DFT results

orthorhombic Ca₅GeSb₂ in Pnma, #62 by r2SCAN+rVV10 => average Bader volume of Ca 16.2 Å^3, average Bader volume of Ge 49.8 Å^3, average Bader volume of Sb 54.4 Å^3
monoclinic Ag₃Ni₃PtO₈ in C2/m, #12 by r2SCAN+U => average Bader volume of Ag 20.6 Å^3, average Bader volume of Ni 7.9 Å^3, average Bader volume of Pt 11.9 Å^3, average Bader volume of O 11.4 Å^3
YAg2GaS4 in P1 by r2SCAN => average Bader volume of Ag 21.9 Å^3, average Bader volume of Y 14.7 Å^3, average Bader volume of Ga 12.5 Å^3, average Bader volume of S 27.2 Å^3
monoclinic ZnSbBO₅ in C2/c, #15 by r2SCAN => average Bader volume of Zn 10.2 Å^3, average Bader volume of Sb 8.6 Å^3, average Bader volume of B 1.2 Å^3, average Bader volume of O 12.4 Å^3
monoclinic Sr₂ZnSbAs in P2₁/m, #11 by r2SCAN+rVV10 => average Bader volume of Sr 21.4 Å^3, average Bader volume of Zn 21.4 Å^3, average Bader volume of Sb 50.7 Å^3, average Bader volume of As 38.4 Å^3
orthorhombic MgRu₃B₄ in Cmcm, #63 by r2SCAN => average Bader volume of Mg 5.2 Å^3, average Bader volume of Ru 15.2 Å^3, average Bader volume of B 7.9 Å^3
rhombohedral LuCoO₂ in R3̄m, #166 by r2SCAN+U => average Bader volume of Lu 12.0 Å^3, average Bader volume of Co 18.9 Å^3, average Bader volume of O 13.9 Å^3
monoclinic La₂Co₂Si in C2/c, #15 by r2SCAN => average Bader volume of La 22.3 Å^3, average Bader volume of Co 17.1 Å^3, average Bader volume of Si 19.4 Å^3
Ba4Cu3Al in Pmm2 by r2SCAN => average Bader volume of Ba 34.2 Å^3, average Bader volume of Cu 31.6 Å^3, average Bader volume of Al 32.8 Å^3
orthorhombic SrMg₄Ga₂ in Cmmm, #65 by r2SCAN => average Bader volume of Sr 21.0 Å^3, average Bader volume of Mg 15.0 Å^3, average Bader volume of Ga 42.6 Å^3
orthorhombic Ca₂Ag₃ in Cmce, #64 by r2SCAN => average Bader volume of Ca 16.1 Å^3, average Bader volume of Ag 30.2 Å^3
monoclinic RbPu₂F₈ in C2/m, #12 by r2SCAN+U => average Bader volume of Rb 24.3 Å^3, average Bader volume of Pu 16.1 Å^3, average Bader volume of F 14.5 Å^3